Simulation summary

PET-OMAD-S (machine-learned potential) run on PbSnSe2 (R-3m) finished: unit cell volume (hexagonal axes, Z = 3) = 328.6 Å³
PET-OMat-S (machine-learned potential) run on GaTiY (P4/nmm) finished: volume of the conventional unit cell (6 atoms) = 130.6 Å³, volume per atom = 21.77 Å³